Calculated properties

Na2PbPaCl8 (space group P2/m)
functional: r²SCAN+rVV10
field gradient Vzz (Na): 0.53 ×10²¹ V/m²
field gradient's asymmetry (Na): 0.57
quadrupole coupling size (Na): 1.33 MHz
highest NQR line (Na): 0.702 MHz
field gradient Vzz (Pb): -36.8 ×10²¹ V/m²
field gradient's asymmetry (Pb): 0.27

orthorhombic Ba6HfZr3O14 (space group Amm2)
functional: DFT (r2SCAN)
formation energy: -3.55 eV per atom

Mo2N(001) on a NbP(001) substrate
functional: r²SCAN+rVV10
shortest distance across: 2.25 Å

monoclinic Th3B2C3 (space group P2/m)
functional: DFT (r2SCAN)
absorption of a small sphere in water (400 to 700 nm): 18 μm²/μm³
absorption of a small sphere in water (700 to 1350 nm): 8.3 μm²/μm³